Calculations on PdV7 in Im-3m with r²SCAN yield a unit cell volume of 213.4 Å³, a number of atoms in the cell of 16 and a volume per atom of 13.34 Å³. With r²SCAN, we obtain for IrCr in P-6m2 a cell volume V (Z = 1) of 25.76 Å³. Calculations on Cd2BeSeTe2 in Imm2 with r²SCAN yield a cell volume of 342.6 Å³ and a number of formula units Z of 2. Calculations on NiFe3Y2 in R-3m with r²SCAN yield a unit cell volume (hexagonal axes) of 295.7 Å³ and a number of formula units Z of 3. Calculations on CdPd8 in I4/mmm with MACE-MPA-0 (machine-learned potential) yield a unit cell volume (Z = 2) of 286.8 Å³. With r²SCAN, we obtain for Ga3Rh2Ni in P4/mmm a volume of the conventional unit cell (6 atoms) of 78.12 Å³. Calculations on CoMnO5B in P2_1/c with r²SCAN+U yield a unit cell volume of 269.4 Å³, a number of atoms in the cell of 32 and a volume per atom of 8.420 Å³. With r²SCAN+rVV10, we obtain for Bi2Sr5O2 in P4/mmm a volume of the unit cell (9 atoms) of 256.7 Å³.